Calculated properties

Task: estimate the r²SCAN result for Ag₁₆Ca₆N in Im3̄m.
Answer: reflectance (λ = 450 nm) 62 %, reflectance (λ = 550 nm) 72 %, reflectance (λ = 633 nm) 76 % and reflectance (λ = 650 nm) 76 %

Q: What does HSE give for a Li atom occupying a Zn lattice site in ordered Cd₀.₅Zn₀.₅Te in Cm (Wyckoff position 2a (0.49, 0, 0.49))?
A: The charge-state transition level (0/-) referenced to the VBM is 0.04 eV and the charge-state transition level (0/-) under the CBM is 1.79 eV.